DFT results

Formula & Symmetry & Case & Functional & Lattice thermal conductivity κ$_{L}$ of an individual 100 nm crystallite along the a axis [W/mK] & Lattice thermal conductivity along the b axis within a single 100 nm grain [W/mK] & Lattice contribution to the thermal conductivity along c within one grain of size 100 nm [W/mK] \\
\hline
Mg$_{3}$Al$_{2}$N$_{4}$ & C2/c & temperature: 600 K & r²SCAN & 3.8 & 4.2 & 4.4 \\
CaZnSi$_{2}$N$_{4}$ & I$\bar{4}$ & temperature: 600 K & r²SCAN & 3.7 & 3.7 & 2.8 \\
BaSrV$_{4}$N$_{8}$ & P$\bar{3}$1m & temperature: 600 K & r²SCAN & 3.1 & 3.1 & 1.2 \\
BaLaZrN$_{3}$ & P2$_{1}$/m & temperature: 600 K & r²SCAN & 2.0 & 2.2 & 1.8 \\
Sr$_{4}$SbPO & I4mm & temperature: 300 K & r2SCAN+rVV10 & 1.4 & 1.4 & 0.79 \\
kyawthuite (bismuth antimonate) & - & temperature: 300 K & r²SCAN & 5.3 & 4.2 & 6.1 \\
manganese diiodide & P$\bar{3}$m1 & temperature: 300 K & r2SCAN+U+rVV10 & 2.1 & 2.1 & 0.39 \\